DFT (r2SCAN) gives ordered La3N2Se0.5S0.5 (space group C2/m) a unit cell volume (24 atoms) of 507.1 Å³.
hybrid DFT (HSE06) gives Ba8Bi4O17 (space group Cm) a unit cell volume (58 atoms) of 1045 Å³ and a volume per atom of 18.02 Å³.
EAM (force field) predicts that CoCu3 (space group Pm-3m) has a cell volume V of 46.56 Å³ and a number of formula units Z of 1.
DFT (r2SCAN) gives Sr2LaSi (space group P21/c) a unit cell volume (64 atoms) of 2625 Å³.
DFT (PBEsol) predicts that Ti2NbCN2 (space group P6_3mc) has a volume of the unit cell of 118.3 Å³, a number of formula units Z of 2 and a volume per atom of 9.860 Å³.
PW91 predicts that B2 TiAu has a cell volume (Z = 1) of 35.15 Å³.
DFT (LDA) gives bcc platinum a unit cell volume of 29.73 Å³ and a number of atoms in the cell of 2.
MACE-MPA-0 (machine-learned potential) predicts that MgYIr4 (space group F-43m) has a unit cell volume of 415.4 Å³ and a number of atoms in the cell of 24.
vdW-DF2 predicts that Mg2RuSn (space group P6_3/mmc) has a unit cell volume of 166.3 Å³, a number of formula units Z of 2 and a volume per atom of 20.79 Å³.
DFT (PBE) predicts that SnSiO4 (space group C2) has a cell volume of 423.3 Å³ and a number of formula units Z of 4.
r2SCAN+rVV10 predicts that NbTeI (space group R3m) has a conventional cell volume (hexagonal axes, 36 atoms) of 1050 Å³.
DFT (PBEsol) predicts that Ba2Pd2SiGe5 (space group Amm2) has a unit cell volume of 415.6 Å³ and a number of formula units Z of 2.